Calculated properties

ordered Ba₀.₇₅Sr₀.₂₅S (Cmmm) / r²SCAN and r²SCAN+rVV10 / ωLO,max: 268 cm^-1
Cs2NbBrCl6 (P-1) / r²SCAN+rVV10 / energy above the convex hull: 57 meV atom⁻¹ / E_coh: 3.61 eV/atom / density ρ: 3.26 g/cc
CaZn₁₅V₁₆O₄₈ (P1) / r²SCAN+U / ΔEf: -2.19 eV/atom
Rb₅KAu₆ (Immm) / r2SCAN meta-GGA / ΔEf: -0.30 eV/atom
Ba3ScP3 (Pnma) / r²SCAN+rVV10 / dE_g/dP: -7.9 meV/GPa / computed band-gap deformation potential dE_g/d ln V: 0.29 eV / computed rate of change of the minimum vertical gap with the natural logarithm of volume: 1.60 eV / bulk modulus of elasticity: 37.3 GPa
NaCaSi₂ (Cmcm) / r2SCAN meta-GGA / density ρ: 2.06 g/cc / energy above the convex hull of competing phases: 14 meV atom⁻¹ / E_coh: 3.45 eV/atom / electronic density of states at the Fermi level N(EF): 0.22 per eV per atom
C₁₈H₁₆N₄O₂S (P1) / r²SCAN+SOC / valence-band spin splitting: 0.00 meV / conduction-band spin splitting: 1 meV
FeRhCu₂ (I4̄m2) / r2SCAN meta-GGA (remark: metallic, and in good metals electrons carry most of the heat) / bulk/shear modulus ratio: 2.71 / longitudinal elastic wave velocity (vl): 5.41 km s⁻¹ / transverse elastic wave velocity vt: 2.69 km s⁻¹ / Debye velocity: 3.02 km s⁻¹ / θ_Debye: 389 K / minimal lattice thermal conductivity (k_min): 1.1 W/mK
TlCrBr2F (P4/mmm) / HSE06 hybrid DFT / computed electronic band gap: 1.10 eV
Ba₄As₂O (P2₁/m) / r²SCAN+rVV10 / conduction-band effective mass along b: 0.28 mₑ / effective mass of conduction electrons along a direction inclined 2° to the reciprocal lattice vector a*: 0.34 mₑ / effective mass of electrons at an angle of 2° to the crystallographic c axis: 0.76 mₑ
Ni12AlP3 (P4/mmm), +1.6% biaxial strain in the (100) plane / vdW-DF3-opt2 / DOS within ~0.4 eV of EF: 0.761 states/eV per atom
La₃Pt₂Ga₉ (Immm) / r2SCAN meta-GGA / electronic DOS at the Fermi energy: 0.34 per eV per atom
Gd₂O₂Te (I4/mmm), 600 K / r2SCAN meta-GGA / median vg (heat carriers, highest-κ direction): 1.9 km s⁻¹ / median phonon scattering time for heat-carrying modes in the direction of best heat conduction: 1.2 ps
beta-Si₃N₄ (P6₃/m), (Hᵢ + Ti_{Si}) complex / PBE0 (remark: some electrons of Ti_Si–H_i(-3) may be the host's own) / E_bind (energy cost of separating the pair) for Ti_{Si}²⁻ + Hᵢ¹⁻ ⇌ (Ti_{Si}-Hᵢ)³⁻: -0.27 eV
SnHfGe₂ (Pmc2₁) / r2SCAN meta-GGA / average volume per atom: 24.1 Å³ per atom
KPbCoBr₅ (C2/c) / r²SCAN+U+rVV10 / average electron effective mass: 13.00 mₑ